First-principles data

| crystal | space group | theory | remark | result |
|---|---|---|---|---|
| K2CuHgInS4 | No. 15 | r2SCAN | - | magnetic moment 0.00 μB/formula unit |
| PbBrF | P4/nmm | HSE06 | - | net moment per formula unit 0.00 μB |
| SiI2 | No. 2 | r2SCAN+D4 | - | magnetic moment 0.00 μB per formula unit |
| Na2CuF4 | P21/c | PBE | - | net moment 1.00 μB per formula unit |
| CrIn2O4 | Fd-3m | PBEsol | not the ground state | magnetic moment 0.00 μB per formula unit |
| SrCrN2 | No. 14 | PBE0 | - | total spin moment 0.00 μB per formula unit |
| Fe2CoPd5 | No. 123 | WC | another spin order may be lower | total magnetic moment 9.72 μB per formula unit |
| RbPbBr3 | No. 127 | r2SCAN+rVV10 | - | total magnetic moment per formula unit 0.00 μB |
| BaSrNiWO6 | No. 216 | PBEsol | other calculations of this phase find no net moment | magnetic moment 2.0 μB/formula unit |
| CdNiTc2O6 | No. 7 | r2SCAN+U | - | net magnetic moment 0.00 μB per formula unit |
| stannite Ag2CoSnS4 | - | HSE06 | not the ground state | net moment 3.00 μB/formula unit |
| Mg2GeO4 | P4122 | r2SCAN | - | total magnetic moment 0.00 μB per formula unit |
| TiIn7 | No. 38 | r2SCAN | - | net magnetic moment 1.45 μB/formula unit |
| KAgPaSe3 | No. 63 | r2SCAN+rVV10 | - | magnetic moment per formula unit 0.00 μB |
| CrCo2Ge | No. 225 | r2SCAN | - | total spin moment 4.00 μB per formula unit |
| CsNaC8Bi4Se2 | C2/m | r2SCAN+rVV10 | - | total magnetic moment per formula unit 0.00 μB |
| UHf2O6 | No. 12 | PBEsol | another spin order may be lower | net moment per formula unit 2.00 μB |
| TiFe6Ge4Si2 | No. 191 | HSE06 | - | total magnetic moment per formula unit 0.21 μB |
| HfMn2 | P63/mmc | PBEsol | doubtful; other calculations of this phase find no net moment | net magnetic moment per formula unit 0.66 μB |
| Mn5Si3O12 | No. 142 | r2SCAN+U | - | total spin moment per formula unit 23.0 μB |
| NaLaTi2O6 | No. 11 | r2SCAN | - | magnetic moment 0.00 μB/formula unit |
| TlCuZn14S16 | No. 121 | r2SCANh | - | net magnetic moment 0.00 μB per formula unit |
| Fe3Co3Ni2 | No. 47 | r2SCAN | - | total spin moment 14.83 μB/formula unit |
| Ta5Co3 | No. 140 | PBE | - | total magnetic moment 0.00 μB per formula unit |
| NaLiBe2F6 | No. 15 | PBE | - | total spin moment 0.00 μB/formula unit |
| MnRuGe | No. 12 | r2SCAN | - | magnetic moment 0.32 μB per formula unit |
| Ag2PdCr2O6 | No. 12 | r2SCAN+U | - | net magnetic moment 0.00 μB per formula unit |
| Mn2As | No. 216 | LDA | doubtful | total spin moment 0.98 μB per formula unit |
| RuPd2O6 | No. 162 | HLE17 | - | magnetic moment 0.00 μB/formula unit |
| Th2SnC6 | No. 164 | r2SCAN | - | magnetic moment 0.00 μB per formula unit |
| CaZrF6 | No. 84 | r2SCAN+rVV10 | - | magnetic moment 0.00 μB/formula unit |
| Cu4GaTaO8 | No. 119 | LDA | doubtful: the run may have ended in a false, metastable or unconverged electronic or spin state | magnetic moment 0.00 μB per formula unit |